{"compound": "Ni2CuAg5Al2", "space_group": "Pm", "method": "PBEsol+DMFT", "Sommerfeld coefficient [mJ/(mol K²)]": 25.97}
{"compound": "orthorhombic CoFeMn₁₀", "space_group": "#65", "system": "1 + 1 superlattice", "method": "PBEsol+DMFT", "Sommerfeld coefficient [mJ/(mol K²)]": 92.88}
{"compound": "tetragonal CoRh₄ (1 1 0) surface", "space_group": "#87", "system": "12.5 Å film", "method": "PBEsol+DMFT", "Sommerfeld coefficient [mJ/(mol K²)]": 43.200}
{"compound": "rhombohedral CoIrZr₂", "space_group": "#166", "system": "on the lattice of Ti2IrCo", "method": "PBEsol+DMFT", "Sommerfeld coefficient [mJ/(mol K²)]": 11.608}
{"compound": "Ca4V3O10", "space_group": "I4/mmm", "method": "PBEsol+DMFT", "Sommerfeld coefficient [mJ/(mol K²)]": 49.11}
{"compound": "monoclinic NbHf₂CrN₄", "space_group": "#12", "system": "on the lattice of CrTi2NbN4", "method": "PBEsol+DMFT", "Sommerfeld coefficient [mJ/(mol K²)]": 15.728}
{"compound": "tetragonal CoRhCaP₂", "space_group": "#119", "system": "+0.75% biaxial strain in the (100) plane", "method": "PBEsol+DMFT", "Sommerfeld coefficient [mJ/(mol K²)]": 9.895}
{"compound": "NiIrO₄", "system": "(010)-oriented film, about 12 Å thick ({110} on the underlying tetragonal axes), with C for the outermost O", "method": "PBEsol+DMFT", "Sommerfeld coefficient [mJ/(mol K²)]": 20.910}